Ca3CuNi2(PO4)4 [C2/c] by r²SCAN+U shifted to the HSE06 gap => n∞ 1.67, ion-clamped dielectric constant 2.78, 589 nm refractive index 1.69, long-wavelength birefringence 0.043, Δn at 589 nm 0.049, Abbe coefficient 51
Al2GeSe [I-42d] by r²SCAN shifted to the HSE06 gap => n∞ 2.99, ion-clamped dielectric constant 8.96, 589 nm refractive index 3.45, long-wavelength birefringence 0.045, Δn at 589 nm 0.106, absorption threshold for vertical transitions at α = 1 μm⁻¹ 2.38 eV